| Compound | Symmetry | Theory | Remark | Result |
|---|---|---|---|---|
| Ta4GaC2S | P-6m2 | r2SCAN meta-GGA | - | volume of the unit cell 111.1 Å³; number of formula units Z 1 |
| Ge3Si5 | Amm2, No. 38 | GFN1-xTB (tight binding) | - | volume of the unit cell 365.0 Å³; number of formula units Z 2; volume per atom 22.82 Å³ |
| HfO2 | Pca2_1, No. 29 | r2SCAN meta-GGA | - | volume of the unit cell 133.5 Å³; number of formula units Z 4 |
| ordered Al0.75In0.25Sb0.5As0.5 | Pmm2, No. 25 | PBE+D3 | - | volume of the unit cell 222.3 Å³; number of atoms in the cell 8 |
| HfNbC2 | R-3m | r2SCAN meta-GGA | - | volume of the unit cell (hexagonal axes) 141.8 Å³; number of atoms in the cell 12 |
| CuAgZnGa | F-43m, No. 216 | r2SCAN meta-GGA | - | volume of the unit cell 231.5 Å³; number of formula units Z 4 |
| Sc12FeIn3 | Cmmm | r2SCAN meta-GGA | - | volume of the unit cell (64 atoms) 1445 Å³; volume per atom 22.58 Å³ |
| AuSc18Ga5O36 | P-3, No. 147 | HSE06 hybrid DFT | - | volume of the unit cell 688.8 Å³; number of formula units Z 1 |
| GeSi6C7 | Imm2, No. 44 | GFN1-xTB (tight binding) | - | volume of the unit cell (Z = 2) 319.3 Å³ |
| Cd3In | R-3m, No. 166 | DFT (PBEsol) | doubtful: it relaxed to a cell whose proportions differ from the given one's by over 8% | volume of the unit cell (hexagonal axes) 264.0 Å³; number of formula units Z 3 |
| HgZn3SeTe3 | Pmm2, No. 25 | HSE06 hybrid DFT | - | volume of the unit cell 231.0 Å³; number of formula units Z 1; volume per atom 28.87 Å³ |
| Y2Fe14Ga3C2 | C2/m, No. 12 | r2SCAN meta-GGA | - | volume of the unit cell 552.7 Å³; number of formula units Z 2 |